Calculated properties

Co3B in Pnma; r2SCAN meta-GGA; ΔEf -0.11 eV atom⁻¹
InRuO4 in P2/c; r2SCAN meta-GGA; ΔEf -1.37 eV atom⁻¹
LaRu2SiP in I4mm, tetragonal; DFT (PBEsol); ΔEf -1.03 eV atom⁻¹
MoAs2Te2 in P3m1, trigonal; r²SCAN+rVV10; ΔEf -0.17 eV atom⁻¹